Computed values

formula & space group & method & result \\
\hline
Rh24SiB23 & P-3m1 & r²SCAN & B_0 289 GPa \\
ErNi2Al3 & P6/mmm & r²SCAN & B_0 126 GPa \\
SrAg3Au9 & C2/m & r²SCAN & intensity reflection coefficient at 450 nm 48 %; intensity reflection coefficient at 550 nm 69 %; intensity reflection coefficient at 633 nm 75 %; intensity reflection coefficient at 650 nm 76 % \\
ZrPtSi3 & P2/m & r²SCAN & color coordinate L* 77; a* coordinate in CIELAB color space 0.00; b* coordinate in CIELAB colour space 2; C* 2 \\